According to PET-MAD-S 1.6 (machine-learned potential), orthorhombic Ga₂InCuLa (Imm2) has a unit cell volume (10 atoms) of 205.6 Å³.
At the r2SCAN+rVV10 level, rhombohedral Ba₂PI (R3̄m) shows a unit cell volume (hexagonal axes, Z = 3) of 478.8 Å³.